* samarium cobalt silicide SmCoSi3 in I4mm, #107: DFT-r2SCAN B0 129 GPa
* Zr2Co2Sn intermetallic in P4/mbm, #127: PET-OMat-S (machine-learned potential) B0 132 GPa
* Ti3WGa2 intermetallic in P4/mmm, #123: DFT-r2SCAN B0 147 GPa
* AuSnCo6In4 intermetallic in P3m1, #156: MACE-MPA-0 (machine-learned potential) B0 87 GPa
* Hf2ZrCo4Ge2Si2 in Immm: DFT-PBEsol B0 192 GPa
* half-Heusler MgNiBi in F-43m, #216: DFT-r2SCAN B0 78 GPa
* rhodium vanadium sulfide RhV7S14 in P-3, #147: DFT-r2SCAN B0 60 GPa
* copper indium telluride Cu2InTe3 in Cc, #9: r²SCAN+rVV10 B0 56 GPa
* lanthanum silver fluoride LaAgF4 in P3, #143: DFT-r2SCAN B0 81 GPa
* scandium niobium nitride ScNbN2 in P4/mmm, #123: r²SCAN+rVV10 B0 276 GPa
* lanthanum iron cobalt oxide La2FeCoO6 in R-3, #148: DFT-PBEsol B0 192 GPa
* Al3 N6 Na1 in Pmn21, #31: r²SCAN+rVV10 B0 97 GPa
* InGa intermetallic in P4/mmm, #123: DFT-PBEsol B0 51 GPa
* RhCuAg4 intermetallic in Pmmm, #47: DFT-HSE06 B0 107 GPa
* nickel indium arsenide Ni6InAs in P4/mmm, #123: DFT-r2SCAN B0 191 GPa
* Pd5PtAg4 intermetallic in P4/mmm, #123: DFT-r2SCAN B0 153 GPa